When Eu2SBr2 [R-3m] is calculated with r2SCAN+rVV10 shifted to the HSE06 gap, the refractive index at long wavelengths is 2.30, the electronic permittivity is 5.28, the refractive index at 589 nm is 2.48, the birefringence at long wavelengths is 0.289, the birefringence at 589 nm is 0.083 and the onset of direct absorption at 1 per μm is 1.94 eV.

We ran r2SCAN+rVV10 shifted to the HSE06 gap on Tl3UGe2Te6 [C2/m] and found that its refractive index at long wavelengths is 4.30, its electronic permittivity is 18.5, its refractive index at 589 nm is 4.98, its birefringence at long wavelengths is 0.137, its birefringence at 589 nm is 0.398 and its onset of direct absorption at 1 per μm is 0.88 eV.

When Sb2SeS2 [R-3m] is calculated with r2SCAN+rVV10 shifted to the HSE06 gap, the refractive index at long wavelengths is 4.34, the electronic permittivity is 18.8, the refractive index at 589 nm is 5.53, the birefringence at long wavelengths is 0.292, the birefringence at 589 nm is 1.471 and the onset of direct absorption at 1 per μm is 1.23 eV.

When rubidium potassium indium bromide (RbK3In2Br6) [C2/m] is calculated with r2SCAN+rVV10 shifted to the HSE06 gap, the refractive index at long wavelengths is 1.84, the electronic permittivity is 3.39, the refractive index at 589 nm is 1.91, the birefringence at long wavelengths is 0.009, the birefringence at 589 nm is 0.011 and the Abbe number is 17.

When C5HN7 [P21/c] is calculated with r2SCAN+rVV10 shifted to the HSE06 gap, the refractive index at long wavelengths is 1.86, the electronic permittivity is 3.47, the refractive index at 589 nm is 1.94, the birefringence at long wavelengths is 0.521, the birefringence at 589 nm is 0.602 and the Abbe number is 14.

When rubidium lithium vanadium sulfide (RbLi2VS4) [Ama2] is calculated with r2SCAN+rVV10 shifted to the HSE06 gap, the refractive index at long wavelengths is 2.15, the electronic permittivity is 4.64, the refractive index at 589 nm is 2.34, the birefringence at long wavelengths is 0.042, the birefringence at 589 nm is 0.085 and the onset of direct absorption at 1 per μm is 2.70 eV.

We ran r2SCAN+rVV10 shifted to the HSE06 gap on AcH2Br [P-3m1] and found that its refractive index at long wavelengths is 2.06, its electronic permittivity is 4.22, its refractive index at 589 nm is 2.12, its birefringence at long wavelengths is 0.059, its birefringence at 589 nm is 0.069 and its Abbe number is 22.

When Ca2(O2)Cl3 [C2/m] is calculated with r2SCAN shifted to the HSE06 gap, the refractive index at long wavelengths is 1.64, the electronic permittivity is 2.69, the refractive index at 589 nm is 1.66, the birefringence at long wavelengths is 0.098, the birefringence at 589 nm is 0.104 and the Abbe number is 48.

When potassium actinium uranium telluride (K3AcU2Te6) [C2/m] is calculated with r2SCAN+rVV10 shifted to the HSE06 gap, the refractive index at long wavelengths is 2.48, the electronic permittivity is 6.16, the refractive index at 589 nm is 2.30, the birefringence at long wavelengths is 0.258, the birefringence at 589 nm is 0.023 and the onset of direct absorption at 1 per μm is 1.29 eV.

When Yb(H2PO2)3 [C2/m] is calculated with r2SCAN+rVV10 shifted to the HSE06 gap, the refractive index at long wavelengths is 1.54, the electronic permittivity is 2.38, the refractive index at 589 nm is 1.55, the birefringence at long wavelengths is 0.030, the birefringence at 589 nm is 0.031 and the Abbe number is 81.

When barium strontium iron oxide (BaSr2Fe2O6) [I4/mmm] is calculated with r2SCAN+U shifted to the HSE06 gap, the refractive index at long wavelengths is 2.04, the electronic permittivity is 4.16, the refractive index at 589 nm is 2.11, the birefringence at long wavelengths is 0.039, the birefringence at 589 nm is 0.058 and the Abbe number is 18.

When terlinguaite (Hg2OCl) is calculated with r2SCAN shifted to the HSE06 gap, the refractive index at long wavelengths is 2.41, the electronic permittivity is 5.80, the refractive index at 589 nm is 2.61, the birefringence at long wavelengths is 0.250, the birefringence at 589 nm is 0.334 and the Abbe number is 7.1. When Hg2OCl (C2/c) is measured, the refractive index is 2.64 (terlinguaite, at 589 nm, biaxial crystal).

We ran r2SCAN+rVV10 shifted to the HSE06 gap on BaHgSnS4 [Ama2] and found that its refractive index at long wavelengths is 2.34, its electronic permittivity is 5.48, its refractive index at 589 nm is 2.48, its birefringence at long wavelengths is 0.187, its birefringence at 589 nm is 0.214 and its Abbe number is 12.

When Ho2SiO4S [Pbcm] is calculated with r2SCAN shifted to the HSE06 gap, the refractive index at long wavelengths is 2.05, the electronic permittivity is 4.21, the refractive index at 589 nm is 2.11, the birefringence at long wavelengths is 0.006, the birefringence at 589 nm is 0.015 and the Abbe number is 26.

When BaTi(PO4)2 [C2/m] is calculated with r2SCAN shifted to the HSE06 gap, the refractive index at long wavelengths is 1.78, the electronic permittivity is 3.17, the refractive index at 589 nm is 1.82, the birefringence at long wavelengths is 0.052, the birefringence at 589 nm is 0.063 and the Abbe number is 29.

We ran r2SCAN shifted to the HSE06 gap on lithium ruthenium oxide (Li6Ru2O7) [P-1] and found that its refractive index at long wavelengths is 3.06, its electronic permittivity is 9.39, its birefringence at long wavelengths is 1.257, its birefringence at 589 nm is 1.727, its onset of direct absorption at 1 per μm is 0.99 eV and its theoretical onset above band gap is 0.11 eV.

When CaFeO2I [C2/m] is calculated with r2SCAN+U shifted to the HSE06 gap, the refractive index at long wavelengths is 1.98, the electronic permittivity is 3.91, the refractive index at 589 nm is 2.06, the birefringence at long wavelengths is 0.113, the birefringence at 589 nm is 0.127 and the onset of direct absorption at 1 per μm is 3.19 eV.

When As2TeSe2 [R3m] is calculated with r2SCAN+rVV10 shifted to the HSE06 gap, the refractive index at long wavelengths is 5.68, the electronic permittivity is 32.2, the refractive index at 589 nm is 6.17, the birefringence at long wavelengths is 0.746, the birefringence at 589 nm is 1.410 and the onset of direct absorption at 1 per μm is 0.96 eV.

When strontium lanthanum oxide (SrLa2O4) [Fd-3m] is calculated with r2SCAN shifted to the HSE06 gap, the refractive index at long wavelengths is 1.87, the electronic permittivity is 3.50, the refractive index at 589 nm is 1.91, the Abbe number is 34, the onset of direct absorption at 1 per μm is 5.23 eV and the theoretical onset above band gap is 0.09 eV.

When LaSbS2Br2 [P2_1/c] is calculated with r2SCAN+rVV10 shifted to the HSE06 gap, the refractive index at long wavelengths is 2.40, the electronic permittivity is 5.74, the refractive index at 589 nm is 2.55, the birefringence at long wavelengths is 0.054, the birefringence at 589 nm is 0.072 and the Abbe number is 12.

We ran r2SCAN+U shifted to the HSE06 gap on Sc2Ti4O9 [Cc] and found that its refractive index at long wavelengths is 2.26, its electronic permittivity is 5.10, its refractive index at 589 nm is 2.54, its birefringence at long wavelengths is 0.080, its birefringence at 589 nm is 0.217 and its onset of direct absorption at 1 per μm is 2.20 eV.

When C14H9ClF2O2S [P-1] is calculated with r2SCAN+rVV10 shifted to the HSE06 gap, the refractive index at long wavelengths is 1.76, the electronic permittivity is 3.11, the refractive index at 589 nm is 1.81, the birefringence at long wavelengths is 0.272, the birefringence at 589 nm is 0.309 and the Abbe number is 23.

When C19H16BrNO [P2_1] is calculated with r2SCAN+rVV10 shifted to the HSE06 gap, the refractive index at long wavelengths is 1.81, the electronic permittivity is 3.28, the refractive index at 589 nm is 1.87, the birefringence at long wavelengths is 0.126, the birefringence at 589 nm is 0.138 and the Abbe number is 18.

When barium cobalt oxide (Ba2CoO4) [P2_1/c] is calculated with r2SCAN+U shifted to the HSE06 gap, the refractive index at long wavelengths is 2.03, the electronic permittivity is 4.13, the refractive index at 589 nm is 2.13, the birefringence at long wavelengths is 0.066, the birefringence at 589 nm is 0.075 and the Abbe number is 12.

When Cu2Mg3(PO4)3 [C2/c] is calculated with r2SCAN shifted to the HSE06 gap, the refractive index at long wavelengths is 1.69, the electronic permittivity is 2.86, the refractive index at 589 nm is 1.72, the birefringence at long wavelengths is 0.055, the birefringence at 589 nm is 0.069 and the onset of direct absorption at 1 per μm is 2.40 eV.

When cesium manganese titanium sulfide (Cs2MnTiS4) [Fddd] is calculated with r2SCAN+rVV10 shifted to the HSE06 gap, the refractive index at long wavelengths is 2.04, the electronic permittivity is 4.18, the refractive index at 589 nm is 2.15, the birefringence at long wavelengths is 0.204, the birefringence at 589 nm is 0.246 and the onset of direct absorption at 1 per μm is 2.79 eV.

When barium cadmium arsenide (Ba2Cd2As3) [C2/m] is calculated with r2SCAN+rVV10 shifted to the HSE06 gap, the refractive index at long wavelengths is 3.31, the electronic permittivity is 11.0, the refractive index at 589 nm is 3.79, the birefringence at long wavelengths is 0.229, the birefringence at 589 nm is 0.390 and the onset of direct absorption at 1 per μm is 0.74 eV.

We ran r2SCAN+rVV10 shifted to the HSE06 gap on rubidium gold chloride (Rb3Au3Cl8) [C2/c] and found that its refractive index at long wavelengths is 2.70, its electronic permittivity is 7.30, its refractive index at 589 nm is 1.28, its birefringence at long wavelengths is 1.385, its birefringence at 589 nm is 2.015 and its onset of direct absorption at 1 per μm is 0.99 eV.

We ran r2SCAN shifted to the HSE06 gap on Ba2(BO3)Cl [P-3m1] and found that its refractive index at long wavelengths is 1.72, its electronic permittivity is 2.94, its refractive index at 589 nm is 1.74, its birefringence at long wavelengths is 0.031, its birefringence at 589 nm is 0.034 and its Abbe number is 50.

We ran r2SCAN shifted to the HSE06 gap on NaBa3Gd3Si6O20 [Ama2] and found that its refractive index at long wavelengths is 1.68, its electronic permittivity is 2.83, its refractive index at 589 nm is 1.70, its birefringence at long wavelengths is 0.010, its birefringence at 589 nm is 0.010 and its Abbe number is 64.

When calcium silver fluoride (Ca2Ag5F12) [P-1] is calculated with r2SCAN shifted to the HSE06 gap, the refractive index at long wavelengths is 2.00, the electronic permittivity is 4.02, the refractive index at 589 nm is 1.94, the birefringence at long wavelengths is 0.558, the birefringence at 589 nm is 0.228 and the onset of direct absorption at 1 per μm is 1.81 eV.

When delafossite CuRhO2 is calculated with r2SCAN shifted to the HSE06 gap, the refractive index at long wavelengths is 2.73, the electronic permittivity is 7.46, the refractive index at 589 nm is 2.97, the birefringence at long wavelengths is 0.142, the birefringence at 589 nm is 0.154 and the onset of direct absorption at 1 per μm is 3.01 eV.